Computed values

* niobium monoxide (Pm-3m, cubic): r2SCAN scattering efficiency per unit path length and solid angle of the strongest Raman peak 0 ×10⁻⁹ per cm per sr, total Raman scattering efficiency 0 ×10⁻⁹ per cm per sr